Computed values

Within r²SCAN+U, Fe2Mo3O12 in Pbcn is found to have an enthalpy of formation of -1.85 eV atom⁻¹. In experiments on Fe2Mo3O12 (P21/c), the formation enthalpy is -702 kcal/mol (298 K). Within r²SCAN, V<sub>5</sub>Ru in Cmmm, No. 65 is found to have an enthalpy of formation of -0.24 eV atom⁻¹.